Calculated properties

## AuBa₂N₂ [No. 15]
PBEsol results
unit cell volume: 472.4 Å³
number of formula units Z: 4

## CoLi₂MnP₂ [No. 115]
WC results
volume of the conventional unit cell (Z = 1): 79.60 Å³

## Cu₃FeTi₄ [No. 123]
SevenNet-0 (machine-learned potential) results
remark: doubtful: it relaxed to a cell whose proportions differ from the given one's by over 8%
unit-cell volume (8 atoms): 113.9 Å³

## Al₂O₆PbSi [No. 164]
PBE+D3(BJ) results
cell volume V (Z = 1): 114.9 Å³

## ordered Ga₂.₅Al₁.₅N₃As [No. 156]
r2SCAN results
unit-cell volume (16 atoms): 215.4 Å³

## MgInF3 [Pm-3m]
r2SCAN results
unit cell volume (Z = 1): 67.55 Å³

## ordered Cd₀.₅Zn₀.₅WO₄ [No. 3]
PBEsol results
cell volume V (12 atoms): 141.4 Å³
volume per atom: 11.79 Å³

## AuPdSb [No. 198]
PBEsol results
volume of the unit cell: 244.6 Å³
number of formula units Z: 4

## CaZn2P2 [P-3m1]
PBEsol results
volume of the unit cell (Z = 1): 92.66 Å³

## Zr4Pd2N [Fd-3m]
r2SCAN results
cell volume V: 1948 Å³
number of formula units Z: 16

## SbOF3 [Cmc21]
HSE06+D3 results
unit cell volume: 266.2 Å³
number of formula units Z: 4
volume per atom: 13.31 Å³

## C₄Cu₄LuY₃ [No. 121]
r2SCAN results
unit cell volume (24 atoms): 372.9 Å³

## FeB-type HfSi
PBEsol results
cell volume: 133.7 Å³
number of atoms in the cell: 8
volume per atom: 16.71 Å³

## LiAg2VO4 [I-42m]
r2SCAN results
conventional cell volume (Z = 2): 210.6 Å³
volume per atom: 13.16 Å³

## Hg2OS [I-42d]
PBEsol results
unit cell volume: 339.0 Å³
number of formula units Z: 4

## CuSiO₃·H₂O dioptase
B3LYP results
unit cell volume (hexagonal axes, 144 atoms): 1473 Å³

## Ni2CuAl [P4/mmm]
LDA results
volume of the unit cell: 43.31 Å³
number of atoms in the cell: 4
volume per atom: 10.83 Å³

## O₂STb₂ [No. 164]
r2SCAN+rVV10 results
unit-cell volume: 82.60 Å³
number of formula units Z: 1

## L21 Cu₂InSc
r2SCAN+D3(BJ)-ATM+SOC results
unit cell volume: 253.9 Å³
number of atoms in the cell: 16

## Pt [Fm-3m]
PET-OMAD-S (machine-learned potential) results
unit cell volume: 59.99 Å³
number of atoms in the cell: 4

## GaN [No. 166]
MACE-MPA-0 (machine-learned potential) results
volume of the unit cell (hexagonal axes, 12 atoms): 150.5 Å³
volume per atom: 12.54 Å³

## O₈V₂W [No. 59]
r2SCAN+U results
unit cell volume (Z = 2): 284.9 Å³

## K3SbS4 [Cmc21]
r2SCAN+rVV10 results
unit cell volume: 908.2 Å³
number of atoms in the cell: 32

## Be2SnGeAs4 [I-4]
r2SCAN results
volume of the conventional unit cell (16 atoms): 336.2 Å³
volume per atom: 21.01 Å³

## S₄TaTl₃ [No. 217]
LDA results
unit-cell volume: 413.5 Å³
number of formula units Z: 2

## MgPd₆Tl [No. 225]
r2SCAN results
unit cell volume: 509.4 Å³
number of formula units Z: 4

## CsSnH [Ama2]
r2SCAN+SOC results
volume of the conventional unit cell: 413.0 Å³
number of atoms in the cell: 12

## As₂BIn₄PSb₂ [No. 8]
r2SCAN+rVV10 results
volume of the conventional unit cell: 529.3 Å³
number of formula units Z: 2

## Ca₂CdIn₆ [No. 164]
r2SCAN results
unit cell volume (Z = 1): 238.8 Å³

## cubic Br₃CsPb [No. 221]
PBEsol results
unit-cell volume: 201.9 Å³
number of atoms in the cell: 5

## CuInSe₂ [No. 160]
PBEsol results
volume of the unit cell (hexagonal axes, 12 atoms): 287.5 Å³
volume per atom: 23.96 Å³

## HfNiAl4 [Cmcm]
r2SCAN results
volume of the unit cell: 374.9 Å³
number of atoms in the cell: 24
volume per atom: 15.62 Å³